r2SCAN+rVV10 run on monoclinic SrYAgTe3 in P21/m, monoclinic finished: mean phonon frequency ⟨ω⟩ for Ag atoms = 81 cm^-1, mean phonon frequency ⟨ω⟩ for Sr atoms = 97 cm^-1, mean phonon frequency ⟨ω⟩ for Y atoms = 130 cm^-1, mean phonon frequency ⟨ω⟩ for Te atoms = 99 cm^-1
r2SCAN run on MgPd2Zn in P4/mmm finished: 4d-projected electron count per Pd site in the occupied bands = 9.6, centroid of the occupied Pd 4d PDOS (EF = 0) = -3.36 eV, 3d-projected electron count per Zn site in the occupied bands = 10, centroid of the occupied Zn 3d PDOS (EF = 0) = -7.46 eV
r2SCAN run on tetragonal YCuSn in P4/nmm, tetragonal finished: distance between the nearest copper and tin atoms = 2.71 Å, distance between the nearest yttrium and copper atoms = 2.97 Å
GW (G₀W₀@PBE) run on orthorhombic InAlPAs in Pmm2, orthorhombic finished: theoretical smallest direct gap = 1.784 eV